{"formula": "orthorhombic ZrMnAl", "sg": "Cmcm, orthorhombic", "xc": "r2SCAN", "spin polarization of the current (negative for minority spin) [%]": -20, "lowest Drude plasma frequency in any crystal direction [eV]": 2.52, "free-carrier plasma frequency along the direction where it is highest [eV]": 2.73, "resistivity–mean free path product [10⁻¹⁶ Ω m²]": 18.9, "ρ × λ (best axis) [10⁻¹⁶ Ω m²]": 17.9, "resistivity–mean free path product along the least favorable axis [10⁻¹⁶ Ω m²]": 19.5}